GAM run on InGaAl4SbAs5 in Cm finished: unit cell volume = 632.1 Å³, number of atoms in the cell = 24, volume per atom = 26.34 Å³
r²SCAN run on ZrMnGe in Pnma finished: unit cell volume (Z = 4) = 204.7 Å³
PBEsol run on FeCo2Ni5 in Cmmm finished: unit-cell volume (16 atoms) = 167.8 Å³
vdW-DF-cx run on AlB2N3 in Cm finished: cell volume (24 atoms) = 224.7 Å³
r²SCAN run on LaNiNb2O7Br in P4/mmm finished: unit cell volume (Z = 1) = 174.9 Å³
PET-OMat-S+D3(BJ) (machine-learned potential) run on WMo2Se4Te2 in Cm finished: unit cell volume (Z = 2) = 383.4 Å³
OFR2 run on Nb3C2 in P4/mbm finished: unit-cell volume (10 atoms) = 119.9 Å³
MACE-MPA-0 (machine-learned potential) run on Pb2SnTiO6 in R3m finished: volume of the unit cell (hexagonal axes) = 405.9 Å³, number of formula units Z = 3